At the r²SCAN+U level, monoclinic Fe1 Nb1 O6 Sr2 [P21/c] shows a hole effective mass along the b axis of 1.8 m_e, a mh at 12° to [100] of 1.9 m_e and an effective hole mass along a direction tilted 12° from the normal to the a–b plane of 3.5 m_e. According to r2SCAN meta-GGA, a neutral vanadium-site vacancy in triclinic Bi6 O20 Sr1 V4 [P-1] (Wyckoff position 2i (0.05, 0.28, 0.76), V-rich limit) has a defect formation enthalpy ΔHf of 11.6 eV. At the HSE06 hybrid DFT level, the (100) surface plane of orthorhombic Sc1 Sn1 Zn1 [Pnma] (d_slab = 13.3 Å) shows a calculated bandgap energy of 0.0 eV. According to r²SCAN+rVV10, monoclinic Au4 Ba3 P2 [C2/m] has a CIELAB lightness L* of 69, a CIE 1976 a* coordinate of -2, a colour coordinate b* of -3 and a chroma (C*ab) of 4. According to HISS+SOC, tetragonal Ni1 V1 [P4/mmm] has a lowest zone-centre optic mode frequency (negative when imaginary) of 199.8 cm⁻¹. At the r2SCAN meta-GGA level, hexagonal Hf3 N2 Zn1 [P63/mmc] shows an absorption cross section per unit volume of a small sphere in water from 400 to 700 nm of 19 μm²/μm³ and an absorption cross section per unit volume of a small sphere in water from 700 to 1350 nm of 5.5 μm²/μm³. According to r²SCAN+rVV10, I41/amd Sn(100) on Ibam SiS2(010) has a shortest interatomic distance across the interface of 3.66 Å and an interface dipole Δ of 0.08 eV. According to r2SCAN meta-GGA, hexagonal Ag1 B1 Ca1 Ni3 [P6/mmm] has a formation enthalpy of -0.3 eV per atom. At the HSE06 hybrid DFT level, triclinic Cl4 Gd1 Na1 [P-1] shows a calculated bandgap energy of 5.8 eV. At the r2SCAN meta-GGA level, orthorhombic Au1 Sc1 Zr1 [Cmcm] shows a density of 8.84 g/cm^3. At the r²SCAN+rVV10 level, the SrNbO3 (100)/Ag2SeO4 (011) interface shows a shortest interatomic distance across the interface of 1.82 Å and an interface dipole Δ of -2.41 eV. At the r²SCAN+rVV10 level, hexagonal Bi2 Rh3 Sn1 [P6/mmm] shows a formation enthalpy of -0.1 eV per atom. According to DFT-LDA, monoclinic Al4 Nb1 W3 [Pm] has a cell volume per atom of 15 Å³ per atom. At the r2SCAN meta-GGA level, hexagonal Sn1 Zr3 [P63/mmc] (remark: doubtful: two programs disagree under PBEsol) shows a k (589 nm) of 3.217. According to r²SCAN+U, rhombohedral C2 Mg1 Mn1 O6 [R-3] has a mean vibrational wavenumber of the Mg sublattice of 312 cm⁻¹, a mean vibrational wavenumber of the Mn sublattice of 182 cm⁻¹, a mean vibrational wavenumber of the C sublattice of 1025 cm⁻¹ and a mean vibrational wavenumber of the O sublattice of 535 cm⁻¹. According to r²SCAN+rVV10, Se0.55Ge0.32As0.13 glass (remark: a learned potential made the glass; its conductivities tend to be high) has a Cahill-Watson-Pohl minimum thermal conductivity at room temperature of 0.30 W/(m K), a κ_min (Cahill-Pohl, high-T limit) of 0.31 W/(m K), a compressional wave velocity of 2.43 km s⁻¹ and a transverse sound velocity of 1.34 km s⁻¹.